La4Rh3Au (Pmm2) | r2SCAN | ε_2 at 0.5 eV excluding the intraband (Drude) term 47 | ε_2 at 0.75 eV excluding the intraband (Drude) term 32 | ε_2 at 1 eV excluding the intraband (Drude) term 25 | ε_2 at 1.25 eV excluding the intraband (Drude) term 25 | ε_2 at 1.5 eV excluding the intraband (Drude) term 24 | ε_2 at 2 eV excluding the intraband (Drude) term 23
La6Co2Al (Immm) | r2SCAN | ε_2 at 0.5 eV excluding the intraband (Drude) term 72 | ε_2 at 0.75 eV excluding the intraband (Drude) term 63 | ε_2 at 1 eV excluding the intraband (Drude) term 50 | ε_2 at 1.25 eV excluding the intraband (Drude) term 38 | ε_2 at 1.5 eV excluding the intraband (Drude) term 31 | ε_2 at 2 eV excluding the intraband (Drude) term 22
Rh2Cm2O7 (Fd-3m) | r2SCAN | ε_2 at 3 eV excluding the intraband (Drude) term 7.7 | ε_2 at 5 eV excluding the intraband (Drude) term 5.3
Zr2Ni2In (Cmmm) | r2SCAN | ε_2 at 3 eV excluding the intraband (Drude) term 17 | ε_2 at 5 eV excluding the intraband (Drude) term 9.0
Pd3Cu2B (Cmmm) | r2SCAN | ε_2 at 3 eV excluding the intraband (Drude) term 9.1 | ε_2 at 5 eV excluding the intraband (Drude) term 5.2
Sc3Mg3IrGe2 (P-62m) | r2SCAN | ε_2 at 0.5 eV excluding the intraband (Drude) term 43 | ε_2 at 0.75 eV excluding the intraband (Drude) term 34 | ε_2 at 1 eV excluding the intraband (Drude) term 27 | ε_2 at 1.25 eV excluding the intraband (Drude) term 17 | ε_2 at 1.5 eV excluding the intraband (Drude) term 25 | ε_2 at 2 eV excluding the intraband (Drude) term 11
CaAu8Sn3 (R3m) | r2SCAN | ε_2 at 0.5 eV excluding the intraband (Drude) term 124 | ε_2 at 0.75 eV excluding the intraband (Drude) term 68 | ε_2 at 1 eV excluding the intraband (Drude) term 60 | ε_2 at 1.25 eV excluding the intraband (Drude) term 35 | ε_2 at 1.5 eV excluding the intraband (Drude) term 28 | ε_2 at 2 eV excluding the intraband (Drude) term 23
Ca4Cu2Zn3 (C2/m) | r2SCAN | ε_2 at 3 eV excluding the intraband (Drude) term 3.9 | ε_2 at 5 eV excluding the intraband (Drude) term 3.3
Ba2BiMgO6 (Fm-3m) | r2SCAN | ε_2 at 3 eV excluding the intraband (Drude) term 0.96 | ε_2 at 5 eV excluding the intraband (Drude) term 0.46
Nb2PtBe2 (P4/mbm) | r2SCAN | ε_2 at 0.5 eV excluding the intraband (Drude) term 53 | ε_2 at 0.75 eV excluding the intraband (Drude) term 44 | ε_2 at 1 eV excluding the intraband (Drude) term 33 | ε_2 at 1.25 eV excluding the intraband (Drude) term 31 | ε_2 at 1.5 eV excluding the intraband (Drude) term 29 | ε_2 at 2 eV excluding the intraband (Drude) term 28
Sr5Pd2Au (I4/mcm) | r2SCAN | ε_2 at 3 eV excluding the intraband (Drude) term 4.8 | ε_2 at 5 eV excluding the intraband (Drude) term 3.8
Y4RhAl (F-43m) | r2SCAN | ε_2 at 0.5 eV excluding the intraband (Drude) term 88 | ε_2 at 0.75 eV excluding the intraband (Drude) term 46 | ε_2 at 1 eV excluding the intraband (Drude) term 40 | ε_2 at 1.25 eV excluding the intraband (Drude) term 33 | ε_2 at 1.5 eV excluding the intraband (Drude) term 21 | ε_2 at 2 eV excluding the intraband (Drude) term 17